Simulation summary

Calculations on Y3Ni4Cu2 (C2/m) with r2SCAN meta-GGA yield a field gradient Vzz (Cu) of 4.95 ×10²¹ V/m², a field gradient's asymmetry (Cu) of 0.48, a quadrupole coupling size (Cu) of 26.3 MHz and a highest NQR line (Cu) of 13.7 MHz. With r2SCAN+U, we obtain for tetragonal Cs4NpO5 (No. 79) a field gradient Vzz (Cs) of 12.4 ×10²¹ V/m², a field gradient's asymmetry (Cs) of 0.93, a quadrupole coupling size (Cs) of 1.02 MHz and a highest NQR line (Cs) of 0.199 MHz.